{"formula": "ZnNiP4O12", "sg": "C2/c", "case": "at 300 K", "xc": "r2SCAN+U", "cubic anharmonic force as a percentage of the harmonic force at classical thermal displacements": 13}